{"formula": "AgAl5", "sg": "P1", "xc": "DFT (PBEsol)", "Drude plasma energy (mean over directions) [eV]": 9.412, "resistivity times mean free path, ρλ (mean over directions) [10⁻¹⁶ Ω m²]": 7.037}